Simulation summary

At the HSEsol level, CdCu2SnTe3Se (Cm, No. 8) shows a conventional cell volume (Z = 2) of 446.4 Å³. At the DFT-r2SCAN level, ZrRu4Zn2Ge (P4/mmm, No. 123) shows a conventional cell volume of 114.9 Å³ and a number of formula units Z of 1. At the PET-MAD-S 1.6 (machine-learned potential) level, Y6Bi5S (C2/m, No. 12) shows a conventional cell volume (24 atoms) of 715.0 Å³ and a volume per atom of 29.79 Å³. At the DFT-HSE06 level, W3MoO12 (I4mm, No. 107) shows a conventional cell volume of 445.5 Å³ and a number of formula units Z of 2. At the DFT-r2SCAN level, Ca2ScAlO5 (Cc) shows a conventional cell volume of 460.1 Å³ and a number of formula units Z of 4. According to DFT-HSE06, Ta4Nb2C5N (Cm, No. 8) has a conventional cell volume of 270.6 Å³ and a number of atoms in the cell of 24. At the DFT-r2SCAN level, Cr2MnCo (P4mm, No. 99) shows a conventional cell volume of 49.64 Å³, a number of formula units Z of 1 and a volume per atom of 12.41 Å³. According to EAM (force field), Mg2Pt5Cu (I4/mmm, No. 139) has a conventional cell volume (16 atoms) of 243.9 Å³ and a volume per atom of 15.24 Å³. According to DFT-r2SCAN, Ni2PtIn (I-4m2, No. 119) has a conventional cell volume of 112.2 Å³ and a number of formula units Z of 2. According to PET-MAD-S 1.6 (machine-learned potential), AuRh7 (Fm-3m, No. 225) has a conventional cell volume (32 atoms) of 453.6 Å³. At the DFT-PBEsol level, Pb2PTaO6 (Amm2, No. 38) shows a conventional cell volume of 275.4 Å³ and a number of formula units Z of 2. At the PBE+U level, Na2ZnCrF7 (Imma, No. 74) shows a conventional cell volume (Z = 4) of 584.8 Å³.